DFT results

hcp Hf (space group P6_3/mmc, hexagonal) / GGA-PBEsol / unit cell volume (2 atoms): 43.05 Å³
cubic WRu2Al (space group Fm-3m, cubic) / r²SCAN / cell volume V: 225.9 Å³ / number of formula units Z: 4
tetragonal Rb2PtCl4 (space group P4/mmm, tetragonal) / r2SCAN+rVV10 / unit cell volume: 217.8 Å³ / number of formula units Z: 1
rhombohedral Ni3Cu3Sn2 (space group R-3m, rhombohedral) / MACE-MPA-0 (machine-learned potential) / cell volume (hexagonal axes, Z = 3): 326.5 Å³ / volume per atom: 13.60 Å³
trigonal MgYSiGe2 (space group P3m1, trigonal) / HSE / unit cell volume (Z = 1): 107.3 Å³
orthorhombic CdLaY (space group Cmcm, orthorhombic) / GGA-PBEsol / unit cell volume (Z = 4): 343.1 Å³ / volume per atom: 28.59 Å³
orthorhombic Fr2PdPtH4 (space group Amm2, orthorhombic) / HISS / cell volume (Z = 2): 370.9 Å³
orthorhombic Zr2WGe2Si4 (space group C222, orthorhombic) / r²SCAN / cell volume V: 285.9 Å³ / number of formula units Z: 2
trigonal PbZnSSe (space group P3m1, trigonal) / r²SCAN / volume of the conventional unit cell: 107.7 Å³ / number of atoms in the cell: 4
Sr6NiZn3 (space group C2/m) / r²SCAN / cell volume V (40 atoms): 1409 Å³
tetragonal ordered Ta0.625Nb0.375 (space group P4/mmm, tetragonal) / SevenNet-l3i5 (machine-learned potential) / unit cell volume (8 atoms): 146.5 Å³
trigonal Se (space group P3_121, trigonal) / LDA / unit-cell volume: 68.77 Å³ / number of atoms in the cell: 3
orthorhombic RbKCl2F2 (space group Cmcm, orthorhombic) / PET-MAD-S 1.6 (machine-learned potential) / volume of the unit cell: 561.4 Å³ / number of formula units Z: 4
orthorhombic Mn(SeH)2 (space group Fdd2, orthorhombic) / r2SCAN+rVV10 / conventional cell volume (40 atoms): 780.8 Å³
orthorhombic Ni2MnFe (space group Pmmm, orthorhombic) / GGA-PBEsol (remark: doubtful) / cell volume V: 130.6 Å³ / number of atoms in the cell: 12
rhombohedral NaSr3RuO6 (space group R-3c, rhombohedral) / r²SCAN / conventional cell volume (hexagonal axes): 924.7 Å³ / number of formula units Z: 6